First-principles data

When In4Rh5Mn [P4/mmm] is calculated with DFT (r2SCAN), the unit-cell parameter a is 3.179 Å, the lattice constant c is 15.81 Å, the density ρ is 10.69 g/cm^3, the mean nearest-neighbour (NN) spacing is 2.734 Å and the shortest nearest-neighbor distance is 2.692 Å.
We ran r2SCAN+rVV10 shifted to the HSE06 gap on H2SO5 [Pbca] and found that its static index of refraction (electronic only) is 1.58, its electronic part of the relative permittivity (ε_el) is 2.50, its optical constant n at 589 nm is 1.59, its zero-frequency electronic birefringence Δn(0) is 0.137, its optical birefringence at 589 nm is 0.144 and its Abbe number is 79.
When a film of cubic Nb (110) on rhombohedral LiTaO3 (11-20) is calculated with r2SCAN+rVV10 (remark: this method failed a lab check: work of separation), the W_sep is 2.43 J/m².
We ran r2SCAN + spin-orbit coupling on Sb2SeS2 [C2/m] (remark: The undoped crystal's own electrons and holes change the coefficient by 10 μV/K or more up to 10¹⁸ per cm³ at 900 K, and the second set's often at heavier doping and lower temperature too. Those values hang on the gap, and on giving electrons and holes the same relaxation time. r2SCAN usually makes a gap too narrow. HSE06 gives these bands a gap of 1.36 eV) and found that its thermopower of the undoped material at 600 K assuming DOS-proportional scattering is -544 μV/K and its thermopower of the undoped material at 900 K assuming DOS-proportional scattering is -432 μV/K.
We ran r2SCAN with HSE06 band edges on the a-HfO2–largely disordered Lu interface, interfacial oxygen 2 nm⁻² (remark: a learned potential made the glass; doubtful) and found that its p-type Schottky barrier is 4.57 eV.
We ran r2SCAN+U on AlFeF6 [R-3] and found that its density ρ is 3.51 g/cm^3 and its formation energy with respect to competing phases is 13 meV atom⁻¹.
When PtNi3Ca2Sb4 [P-4m2] is calculated with DFT (r2SCAN), the Fermi-level DOS including spin-orbit effects is 0.51 per eV per atom.
When Na2LiRhCl6 [R3] (+1.6% uniaxial strain along [0001]) is calculated with DFT (PBEsol), the softest optical mode frequency at q = 0 (negative if unstable) is 58.79 1/cm, the one-third of the trace of the high-frequency dielectric tensor is 3.092, the n_∞ (orientational average) is 1.758 and the extraordinary minus ordinary refractive index is -0.156.
We ran DFT (r2SCAN) on MgPd3Au4 [C222] and found that its Drude plasma frequency is 5.44 eV, its RMS Fermi velocity is 7.42 ×10⁵ m/s, its product of resistivity and mean free path is 12.9 ×10⁻¹⁶ Ω m², its minimum plasma frequency is 5.33 eV, its largest intraband plasma frequency is 5.49 eV and its electrical resistivity times electron mean free path (ρ·λ) for transport along the best axis is 12.3 ×10⁻¹⁶ Ω m².
When Al11PtSr [C2/m] is calculated with DFT (r2SCAN), the calculated band gap is 0.00 eV.
We ran DFT (r2SCAN) on AlZn8Ag2 [C2/m] and found that its ρλ figure of merit along the worst transport axis is 13.2 ×10⁻¹⁶ Ω m².
We ran r2SCAN+rVV10 with HSE06 band edges on cubic Al (110)/cubic AlAs (110) (remark: this method failed a lab check: a barrier's change between two metals on one substrate) and found that its n-type Schottky barrier is 0.924 eV and its p-type Schottky barrier is 1.06 eV. Experiment gives Al on AlAs a Schottky barrier for electrons of 0.85 eV (film, (100) face, n-type, MBE-grown (3x2) starting surface, I-V) and a Schottky barrier for holes of 1.4 eV.